Cu2GdLa3O8 (space group P4mm, tetragonal) by r2SCAN+U -> electric field gradient (EFG) Vzz at gadolinium nuclei 7.06 ×10²¹ V/m², ηQ(Gd) 0.00, size of the Gd NMR quadrupolar coupling CQ 217 MHz, highest pure quadrupole resonance frequency of gadolinium 108 MHz
PdRh6V (space group P4/mmm, tetragonal) by DFT (r2SCAN) -> electric field gradient (EFG) Vzz at vanadium nuclei -1.01 ×10²¹ V/m², ηQ(V) 0.00, size of the V NMR quadrupolar coupling CQ 1.27 MHz, highest pure quadrupole resonance frequency of vanadium 0.273 MHz, electric field gradient (EFG) Vzz at palladium nuclei -1.09 ×10²¹ V/m², ηQ(Pd) 0.00
Rb2SiAs2 (space group Ibam) by r2SCAN+rVV10 -> electric field gradient (EFG) Vzz at rubidium nuclei 4.28 ×10²¹ V/m², ηQ(Rb) 0.76, size of the Rb NMR quadrupolar coupling CQ 13.8 MHz, highest pure quadrupole resonance frequency of rubidium 7.55 MHz, electric field gradient (EFG) Vzz at silicon nuclei 0.33 ×10²¹ V/m², ηQ(Si) 0.28
AmMnOTe2 (space group C2/m, monoclinic) by DFT (r2SCAN) -> electric field gradient (EFG) Vzz at oxygen nuclei 3.12 ×10²¹ V/m², ηQ(O) 0.14, size of the O NMR quadrupolar coupling CQ 1.93 MHz, highest pure quadrupole resonance frequency of oxygen 0.577 MHz
Bi2Zr2Hf3 (space group C2/m, monoclinic) by DFT (r2SCAN) -> electric field gradient (EFG) Vzz at zirconium nuclei 6.31 ×10²¹ V/m², ηQ(Zr) 0.49, size of the Zr NMR quadrupolar coupling CQ 26.9 MHz, highest pure quadrupole resonance frequency of zirconium 7.72 MHz, electric field gradient (EFG) Vzz at bismuth nuclei 22.1 ×10²¹ V/m², ηQ(Bi) 0.52
Ga4Co5Ti (space group P4/mmm, tetragonal) by DFT (r2SCAN) -> electric field gradient (EFG) Vzz at titanium nuclei 2.57 ×10²¹ V/m², ηQ(Ti) 0.00, size of the Ti NMR quadrupolar coupling CQ 15.3 MHz, highest pure quadrupole resonance frequency of titanium 3.29 MHz
Be2Ag2NaF7 (space group R32, rhombohedral) by DFT (r2SCAN) -> electric field gradient (EFG) Vzz at beryllium nuclei 0.49 ×10²¹ V/m², ηQ(Be) 0.00, size of the Be NMR quadrupolar coupling CQ 0.624 MHz, highest pure quadrupole resonance frequency of beryllium 0.312 MHz
PuNaK2F6 (space group P21/c, monoclinic) by r2SCAN+U -> electric field gradient (EFG) Vzz at potassium nuclei -1.34 ×10²¹ V/m², ηQ(K) 0.69, size of the K NMR quadrupolar coupling CQ 1.96 MHz, highest pure quadrupole resonance frequency of potassium 1.05 MHz, electric field gradient (EFG) Vzz at sodium nuclei -0.31 ×10²¹ V/m², ηQ(Na) 0.28
Mn2ScBC (space group Cmcm, orthorhombic) by DFT (r2SCAN) -> electric field gradient (EFG) Vzz at carbon nuclei -1.83 ×10²¹ V/m², ηQ(C) 0.58
CaIn2As2 (space group P63/mmc) by r2SCAN+rVV10 -> electric field gradient (EFG) Vzz at calcium nuclei 0.46 ×10²¹ V/m², ηQ(Ca) 0.00, size of the Ca NMR quadrupolar coupling CQ 0.458 MHz, highest pure quadrupole resonance frequency of calcium 0.098 MHz, electric field gradient (EFG) Vzz at indium nuclei -10.4 ×10²¹ V/m², ηQ(In) 0.00
AcTl2NaBr6 (space group P21/c, monoclinic) by r2SCAN+rVV10 -> electric field gradient (EFG) Vzz at actinium nuclei 3.93 ×10²¹ V/m², ηQ(Ac) 0.59
FeZn2TeO6 (space group P1, triclinic) by r2SCAN+U -> electric field gradient (EFG) Vzz at iron nuclei 17.7 ×10²¹ V/m², ηQ(Fe) 0.07, electric field gradient (EFG) Vzz at tellurium nuclei 3.00 ×10²¹ V/m², ηQ(Te) 0.20
Ga2Mg2Y (space group I4/mmm, tetragonal) by DFT (r2SCAN) -> electric field gradient (EFG) Vzz at gallium nuclei -0.31 ×10²¹ V/m², ηQ(Ga) 0.00, size of the Ga NMR quadrupolar coupling CQ 1.28 MHz, highest pure quadrupole resonance frequency of gallium 0.642 MHz
Zr3Cu2Zn (space group P4/mmm) by DFT (r2SCAN) -> electric field gradient (EFG) Vzz at copper nuclei -0.27 ×10²¹ V/m², ηQ(Cu) 0.00, size of the Cu NMR quadrupolar coupling CQ 1.42 MHz, highest pure quadrupole resonance frequency of copper 0.711 MHz, electric field gradient (EFG) Vzz at zinc nuclei -0.13 ×10²¹ V/m², ηQ(Zn) 0.00
InCaTlSe3 (space group Cmcm, orthorhombic) by r2SCAN+rVV10 -> electric field gradient (EFG) Vzz at indium nuclei -11.4 ×10²¹ V/m², ηQ(In) 0.35, size of the In NMR quadrupolar coupling CQ 212 MHz, highest pure quadrupole resonance frequency of indium 35.0 MHz
C12H8FeN10 (space group C2/m) by r2SCAN+rVV10 -> electric field gradient (EFG) Vzz at iron nuclei -2.03 ×10²¹ V/m², ηQ(Fe) 0.56